DFT results

[r2SCAN] tetragonal Co₂Fe [I4/mmm, #139]: site moments (Fe) = 2.89 μB, site moments (Co) = 1.89 μB
[r2SCAN] ScZrCo4 [F-43m]: site moments (Sc) = -0.37 μB, site moments (Zr) = -0.43 μB, site moments (Co) = 1.38 μB
[r2SCAN] tetragonal Mn₂CrTi [P4/mmm, #123]: site moments (Ti) = -1.10 μB, site moments (Cr) = -2.91 μB, site moments (Mn) = 3.20 μB
[r2SCAN] Rh2RuO6 [P42/mnm]: site moments (Rh) = 0.12 μB, site moments (Ru) = -0.26 μB
[r2SCAN] tetragonal AlMnNi₂ [P4/mmm, #123]: site moments (Ni) = 0.62 μB, site moments (Mn) = 3.63 μB, site moments (Al) = -0.05 μB
[r2SCAN+rVV10] tetragonal dipotassium hexabromoniobate [I4/mmm, #139]: site moments (Nb) = 0.68 μB
[r2SCAN] tetragonal Rh₂CoFe₅ [I4/mmm, #139]: site moments (Co) = 1.98 μB, site moments (Rh) = 0.98 μB
[r2SCAN] cubic AgNi₄Y [F4̄3m, #216]: site moments (Y) = -0.06 μB, site moments (Ni) = 0.42 μB
[r2SCAN+rVV10] monoclinic Li₃CmI₆ [C2, #5]: site moments (Cm) = 6.82 μB
[r2SCAN+U] trigonal RhCrAsO₆ [P3̄1c, #163]: site moments (Cr) = 2.18 μB, site moments (Rh) = -0.20 μB, site moments (O) = -0.07 μB
[r2SCAN] tetragonal AlGaFe₆ [P4/mmm, #123]: site moments (Ga) = -0.16 μB, site moments (Al) = -0.18 μB
[r2SCAN+U] monoclinic Cu₂Ba₂SbO₆ [C2/m, #12]: site moments (Cu) = 0.31 μB